DFT results

| Formula | Symmetry | Case | Theory | Result |
|---|---|---|---|---|
| dipotassium fluorophosphate (K2PO3F) | Pnma | (101) slab, outermost layer 2 O, subsurface K | DFT-r2SCAN | vertical relaxation of surface oxygen (negative towards the centre of the slab) -0.09 angstrom |
| Er2 Ni2 Sn1 | P4/mbm | - | DFT-r2SCAN | Re(ε) at 633 nm -2.3; imaginary part of the dielectric constant at a wavelength of 633 nm 19 |
| C13H7F4N | Pc | - | r²SCAN+rVV10 | effective mass of electrons at an angle of 3° to the crystallographic a axis 2.7 m0; effective mass of electrons at an angle of 3° to the normal of the ab plane 10 m0; electron effective mass me* along the b direction 12 m0 |
| Al2 Ga1 P3 | P3m1 | -0.8% uniaxial strain along [0001] | GW (G0W0@PBE) | calculated minimum vertical band gap 2.865 eV |
| Co1 Pd4 Zn1 | P4/mmm | - | PBEsol+DMFT | calculated band-gap energy 0.00 eV |
| At1 Ca2 N1 | R-3m | at 300 K | DFT-r2SCAN | κ_lat 3.4 W/mK; κL (isotopically pure) 3.4 W/mK; κL at 100 nm grain size 2.4 W/mK; lattice thermal diffusivity αL 2.1 mm²/s; constant-volume volumetric heat capacity ρc_v 1.60 MJ/(m³ K); heat-capacity-weighted phonon–phonon linewidth in per cent of frequency 4.3 |
| Al1 Cd1 S1 Sb1 | R3m | aluminum on the cadmium site | DFT-HSE06 | (+/0) charge transition level above the VBM 1.02 eV; (+/0) charge transition level below the CBM 0.02 eV |
| Ga3AlO6 | R-3 | Ga vacancy, site 6c at 0 0 0.32 | r²SCAN with HSE06 band edges | ZPL position for electron capture by a center of charge -2 2.72 eV; Franck–Condon shift for electron capture at charge -2 1.31 eV; avg. phonon energy (e⁻ capture at q = -2) 66 meV; S (Huang–Rhys, lower bound) for e⁻ capture at q = -2 19.9; classical ΔEb for nonradiative electron capture at charge -2 0.38 eV; peak emission energy Eem for electron capture at charge -2 (if radiative) 1.41 eV |